Computed values

tetragonal Ga5La4Ca (space group P4/mmm) | r2SCAN | formation energy from the elements: -0.6 eV atom⁻¹
rhombohedral Sc3O (space group R-3c) | SevenNet-l3i5 (machine-learned potential) | Hill shear modulus: 48.16 GPa | Young's modulus (Voigt–Reuss–Hill average): 127.4 GPa | C11: 187.9 GPa | C12: 80.98 GPa | C13: 85.06 GPa | C33: 198.2 GPa
monoclinic SnCaRb2Br6 (space group P2_1/c) | r2SCAN+rVV10 | V/N: 35 Å^3/atom
orthorhombic AlPtRh (space group Pnma) | r2SCAN | N_4d(E_F) of Rh in states/(eV·Rh atom): 0.95 | N_5d(E_F) of Pt in states/(eV·Pt atom): 0.41 | N_3p(E_F) of Al in states/(eV·Al atom): 0.11
monoclinic CdCu2SiSeS3 (space group Cm), self-trapped hole polaron | r2SCAN (remark: no self-trapped carrier was found) | E_trap: 0.00 eV
Pt3Cu4Au2 (space group C2/m) | r2SCAN | mean imaginary dielectric constant ε₂ due to interband transitions at wavelengths of 800 to 2500 nm: 46
AuGeAs2 (space group C2/m), +2% biaxial strain in the (100) plane | LDA | electronic DOS in a window of about ±0.2 eV centered on the Fermi energy: 0.320 states/eV per atom | mean carrier speed at the Fermi energy: 8.837 10⁵ m/s
trigonal Bi4As2S3 (space group P-3m1) | sX-LDA | theoretical E_g^dir: 0.836 eV | hole effective mass (harmonic mean over directions): 0.247 m_0
triclinic Mn8Sr16O29 (space group P1) | r2SCAN+U | formation energy from the elements: -2.8 eV atom⁻¹
tetragonal Ru5VY2Si2 (space group P4/mbm) | r2SCAN | formation energy from the elements: -0.6 eV atom⁻¹
AgAuSn (space group R-3m) | r2SCAN | L* value: 80 | colour parameter a*: 5 | CIE b*: 2 | metric chroma C*_ab: 5
monoclinic ordered Sn0.5Si0.5F3 (space group C2/c) | r2SCAN | vibrational free energy at 50 K: 62 meV/atom | vibrational free energy at 100 K: 59 meV/atom | vibrational free energy at 200 K: 47 meV/atom | vibrational free energy at 298 K: 26 meV/atom | vibrational free energy at 600 K: -73 meV/atom | vibrational free energy at 1000 K: -260 meV/atom